{"compound": "V6MoFe", "space_group": "P4/mmm", "method": "LAK", "mean density of states in a window of roughly ±0.2 eV centred on EF [states/eV per atom]": 1.005}
{"compound": "Al3S2", "space_group": "R-3m", "method": "r2SCAN", "mean density of states in a window of roughly ±0.2 eV centred on EF [states/eV per atom]": 0.373, "stiffness matrix element C11 [GPa]": 108.6, "stiffness matrix element C12 [GPa]": 35.82, "stiffness matrix element C13 [GPa]": 58.87, "stiffness matrix element C33 [GPa]": 153.5, "stiffness matrix element C44 [GPa]": -3.89}